Computed values

[r2SCAN+U] Na₃CuFe₃O₈ (space group R3̄m, No. 166): energy above the convex hull = 51 meV per atom, density of states at the Fermi level = 0.15 per eV per atom, γ_bare = 5.2 mJ/(mol K²), ρ_calc = 4.29 g/cm³
[PBEsol+DMFT] HfPd₄Au (space group F4̄3m, No. 216): electronic specific heat coefficient Cel/T = 6.210 mJ/(mol K²)
[PBEsol+DMFT] Co₂Pt₃Cu (space group P4/mmm, No. 123): electronic specific heat coefficient Cel/T = 87.84 mJ/(mol K²)
[PBEsol+DMFT] Sc2CuO4 (space group I4/mmm): electronic specific heat coefficient Cel/T = 3.521 mJ/(mol K²)
[r2SCAN+rVV10] Ag₂BiSnTe₄ (space group P2/m, No. 10): energy above the convex hull = 13 meV per atom, atomisation energy per atom = 2.99 eV atom⁻¹, density of states at the Fermi level = 0.20 per eV per atom, γ_bare = 3.68 mJ/(mol K²), ρ_calc = 7.78 g/cm³, ΔEf with SOC = -0.164 eV atom⁻¹
[DFT (r2SCAN)] Hf₅Fe₄Zn (space group P4/mmm, No. 123): energy above the convex hull = 59 meV per atom, atomisation energy per atom = 5.35 eV atom⁻¹, density of states at the Fermi level = 0.44 per eV per atom, γ_bare = 10.4 mJ/(mol K²), ρ_calc = 12.26 g/cm³, ΔEf with SOC = -0.166 eV atom⁻¹
[PBEsol+DMFT] (110) InNiSb surface (space group F4̄3m, No. 216), 10.9 Å slab: electronic specific heat coefficient Cel/T = 2.811 mJ/(mol K²)
[PET-OMAD-S (machine-learned potential)] ordered AlAs₀.₈Sb₀.₂ (space group I4̄m2, No. 119): wavenumber of the lowest-lying optical phonon at the Brillouin zone centre (negative if imaginary) = 58.07 cm^-1, mean coefficient of linear thermal expansion at room temperature = 2.753 ppm/°C, Grüneisen parameter at room temperature = 0.335, heat capacity Cp at room temperature = 44.64 J/(mol K), entropy at 298.15 K = 60.22 J/(mol K)
[DFT (r2SCAN)] Ba₁₂SrCa₆ (space group R3̄, No. 148): energy above the convex hull = 46 meV per atom, atomisation energy per atom = 2.00 eV atom⁻¹, density of states at the Fermi level = 1.03 per eV per atom, γ_bare = 46.0 mJ/(mol K²), ρ_calc = 2.87 g/cm³
[DFT (PBEsol)] TaSiC2 (space group R3m): wavenumber of the lowest-lying optical phonon at the Brillouin zone centre (negative if imaginary) = 137.2 cm^-1, mean coefficient of linear thermal expansion at room temperature = 2.647 ppm/°C, α⊥c(300 K) = 3.020 ppm/°C, αc at room temperature = 1.900 ppm/°C, Grüneisen parameter at room temperature = 0.709, heat capacity Cp at room temperature = 68.88 J/(mol K)
[PBEsol+DMFT] Mg₂Fe₂Ge₂N (space group C2/m, No. 12): electronic specific heat coefficient Cel/T = 10.339 mJ/(mol K²)
[DFT (r2SCAN)] Cs₂RbF₃ (space group I4/mmm, No. 139): S_vib(50 K) = 51.6 J/(mol K), S_vib(100 K) = 119.4 J/(mol K), S_vib(200 K) = 210.6 J/(mol K), S_vib(298 K) = 267.6 J/(mol K), S_vib(600 K) = 370.8 J/(mol K), S_vib(1000 K) = 446.4 J/(mol K)
[DFT (r2SCAN)] Rh2AuZn3 (space group P4/mmm): energy above the convex hull = 21 meV per atom, atomisation energy per atom = 3.53 eV atom⁻¹, density of states at the Fermi level = 0.25 per eV per atom, γ_bare = 3.54 mJ/(mol K²), ρ_calc = 11.83 g/cm³, ΔEf with SOC = -0.417 eV atom⁻¹
[PBEsol+DMFT] Mn₄GaSn (space group Cmmm, No. 65): electronic specific heat coefficient Cel/T = 25.062 mJ/(mol K²)
[DFT (r2SCAN)] CaAg₂Zn (space group Pnma, No. 62): energy above the convex hull = 1 meV per atom, atomisation energy per atom = 2.58 eV atom⁻¹, density of states at the Fermi level = 0.43 per eV per atom, γ_bare = 4.08 mJ/(mol K²), ρ_calc = 6.52 g/cm³
[r2SCAN+rVV10] Nb₂O₅-PbO-TeO₂ glass (18.4 mol% PbO and 14.9 mol% Nb₂O₅, balance TeO₂) (remark: a learned potential made the glass): vibrational entropy at 300 K = 2.95 k_B per atom, E_ZPE = 61.7 meV per atom